Computed values

| Crystal | Symmetry | Method | Mean imaginary part of the interband dielectric function from 800 to 2500 nm |
|---|---|---|---|
| SrAg2InGe | Imm2 | r2SCAN meta-GGA | 14 |